Calculated properties

HgCdS2 (R3m, rhombohedral), biaxially strained by +1.5% in the (10-10) plane
functional: PBEsol
strain-induced change in total energy: 2.722 meV atom⁻¹
⟨σ∥⟩ (tension positive): 1.159 GPa

MgLaZn2In (I-4m2)
functional: LDA
formation energy per atom: -0.39 eV per atom

Nd4MnOSe6 (P63mc), at 300 K
functional: r2SCAN
a-axis lattice thermal conductivity: 0.47 W/m-K
phonon thermal conductivity along b: 0.47 W/m-K
κph ∥ c: 0.65 W/m-K

Pb2SnO4 (P1, triclinic)
functional: r2SCAN
remark: doubtful: it includes the strain energy of another functional's geometry
mixing energy relative to Sn3O4 and Pb3O4 in the P21/c structure: -58.73 meV atom⁻¹

C8H2Cl5N (P2_1/m, monoclinic)
functional: r2SCAN+rVV10
average electron effective mass: 3.10 m₀

melt-quenched amorphous 47.3ZnO·22.9Al2O3·19.8In2O3·9.9Ga2O3
functional: r2SCAN+rVV10
remark: a learned potential made the glass; this method failed its lab check; its conductivities tend to be low
kAF (T = 300 K): 0.797 W/m-K
thermal diffusivity α at 300 K: 0.314 mm²/s

TaSnSSe3 (P3m1)
functional: r2SCAN+rVV10
remark: without LO-TO splitting
highest Γ-point phonon frequency: 338 1/cm

C16H12N2O2 (P-1, triclinic)
functional: r2SCAN+rVV10
one-dimensional rms displacement of C atoms at 298 K: 0.160 angstrom
one-dimensional rms displacement of H atoms at 298 K: 0.221 angstrom
one-dimensional rms displacement of O atoms at 298 K: 0.182 angstrom
one-dimensional rms displacement of N atoms at 298 K: 0.146 angstrom

Ca2RhSn8 (P4/mmm)
functional: r2SCAN
CIELAB lightness L*: 88
CIELAB a*: -1
b*: 5
C* value in CIELAB color space: 5

ZnSc6P2Se3 (C2/m, monoclinic)
functional: r2SCAN
PDOS(EF) of scandium 3d orbitals per eV per atom of Sc: 0.53
PDOS(EF) of zinc 3d orbitals per eV per atom of Zn: 0.009
PDOS(EF) of phosphorus 3p orbitals per eV per atom of P: 0.055
PDOS(EF) of selenium 4p orbitals per eV per atom of Se: 0.073

InScCa2O5 (Cmc2_1, orthorhombic)
functional: r2SCAN
computed minimum vertical gap between the valence and conduction bands: 3.67 eV

ThFe4Al8 (I4/mmm)
functional: r2SCAN
bulk modulus B0: 118 GPa

BiFr3 (P6_3/mmc, hexagonal)
functional: r2SCAN
lattice parameter along the a axis: 6.877 angstrom
lattice constant c: 12.19 angstrom
density: 5.843 g/cm³
average nearest-neighbour interatomic distance: 4.007 angstrom

AuLa3GeS7 (P6_3, hexagonal)
functional: r2SCAN
elastic tensor component C11: 112 GPa
elastic tensor component C12: 39.3 GPa
elastic tensor component C13: 46.2 GPa
elastic tensor component C33: 108 GPa
elastic tensor component C44: 33.1 GPa

CdCuGe3As5 (P1, triclinic), temperature: 300
functional: Boltzmann equation in r2SCAN+rVV10
remark: without scattering by electrons
average lattice thermal conductivity at 300 K (r2SCAN+rVV10): 7.9 W/m-K
lowest principal lattice thermal conductivity at 300 K from the phonon Boltzmann equation with r2SCAN force constants: 7.64 W/m-K
anisotropy factor κ_lat(max)/κ_lat(min) at T = 300 K from the BTE with the r2SCAN meta-GGA: 1.08

Th2N2Te (I4/mmm, tetragonal)
functional: r2SCAN
average phonon frequency of the Th atoms: 121 1/cm
average phonon frequency of the N atoms: 465 1/cm
average phonon frequency of the Te atoms: 81 1/cm

Cd2Te3I2Br2 (P-3m1, trigonal)
functional: Meep, on r2SCAN+D4 with the gap of HSE06
ER of the wire-grid polarizer (WGP) at 193 nm: 30.2 dB
193 nm transmittance as a wire-grid polarizer: 28 %

RbPuV2O8 (C2/m)
functional: r2SCAN+U
E_hull: 48 meV atom⁻¹
density: 4.20 g/cm³

SnKFrS3 (C2/m, monoclinic)
functional: r2SCAN+rVV10
electric field gradient (EFG) Vzz at francium nuclei: 11.3 ×10²¹ V/m²
electric field gradient asymmetry η at the francium nucleus: 0.06
electric field gradient (EFG) Vzz at potassium nuclei: -0.80 ×10²¹ V/m²
electric field gradient asymmetry η at the potassium nucleus: 0.75
absolute value of eQV_zz/h at the potassium nucleus: 1.16 MHz
highest zero-field quadrupole resonance frequency of the K nuclei: 0.634 MHz

Ba2YCoO5 (P21/c)
functional: r2SCAN+U
formation energy per atom: -2.79 eV per atom

WMnMg2O6 (R3, rhombohedral)
functional: r2SCAN+U
average electron effective mass: 3.10 m₀

Ge3As2Te6 (C2/m, monoclinic)
functional: HSE06
computed bandgap energy: 0.53 eV

Ga4Mg7 (P-6m2, hexagonal)
functional: r2SCAN
optical dielectric constant (real part, 633 nm): -13
optical dielectric constant (imaginary part, 633 nm): 51

Au3FeO6 (C2/m, monoclinic), absolute temperature 600 K
functional: r2SCAN+U
median phonon group velocity (heat-carrying modes, minimum-κ direction): 1.3 km s⁻¹
median relaxation time τ of the heat carriers in the most thermally resistive direction: 7.4 ps

Fe2SeS3 (Pm, monoclinic), absolute temperature 300 K
functional: r2SCAN
wavenumber below which modes carry 50% of the heat in a polycrystal with 100 nm grains: 155 1/cm
wavenumber below which modes carry 90% of the heat in a polycrystal with 100 nm grains: 272 1/cm

Cd2Mg5S7 (R3m)
functional: r2SCAN
density: 2.895 g/cm³
average nearest-neighbour interatomic distance: 2.458 angstrom
lattice parameter along the a axis: 4.044 angstrom
lattice constant c: 69.34 angstrom
average nearest-neighbor distance at the 4-coordinate Mg site: 2.457 angstrom

Cr8Co3NiS16 (R3m, rhombohedral)
functional: r2SCAN
elastic tensor component C11: 159 GPa
elastic tensor component C12: 60.3 GPa
elastic tensor component C13: 55.9 GPa
elastic tensor component C33: 156 GPa
elastic tensor component C44: 22.4 GPa
elastic tensor component C14: -3.3 GPa

P213 OsSi(110) on P3221 SiO2(01-11)
functional: r2SCAN+rVV10 with HSE06 band edges
valence band lineup (OsSi measured from SiO2): 4.40 eV
conduction band lineup (OsSi measured from SiO2): -2.67 eV

3C-SiC (F-43m), Gd on C's site, in the growth that favours it most
functional: r2SCAN with HSE06 band edges
remark: further charges may be stable
formation energy at the VBM for charge state +3: 6.87 eV
formation energy at the VBM for charge state +2: 7.99 eV
formation energy at the VBM for charge state +1: 9.73 eV
formation energy at the VBM for charge state 0: 11.63 eV
formation energy at the VBM for charge state -1: 14.46 eV

Mn2K3O8 (R3m, rhombohedral)
functional: HSE06
remark: the magnetic order is undecided
max. atomic moment: 0.78 μ_B
spontaneous magnetization: 0.06 T
ferromagnetic stabilization energy relative to the lowest competing magnetic order: 0.0 meV per magnetic atom

SnRhCrO6 (P4_2nm, tetragonal)
functional: r2SCAN
Cr-site μ_spin magnitude (incl. SOC): 1.85 μ_B
Rh-site μ_spin magnitude (incl. SOC): 0.52 μ_B
net μ_spin (SOC): 1.01 μB per formula unit

P-3m1 SnS2 (0001)/R-3m Bi2Te2Se (0001) junction
functional: r2SCAN+rVV10 with HSE06 band edges
valence band lineup (SnS2 measured from Bi2Te2Se): -1.82 eV